Simulation summary

GGA-PBE predicts that LiSc₂Al₂Si₂ (space group #12) has a magnetic moment of 0.00 μB per atom.

PBE+U predicts that CoMnF6 (space group R-3) has a magnetic moment of 0.75 μB per atom.

PET-OMat-S (machine-learned potential) predicts that alpha-Ti (ε_biax = +1.5% in the (0001) plane) has an energy relative to the unstrained cell of 5.605 meV/atom and a mean in-plane stress, positive in tension of 3.241 GPa.

rSCAN predicts that AlBNP (space group #156) (uniaxially strained by -0.5% along [11-20]) has an electron effective mass of 0.42 electron masses.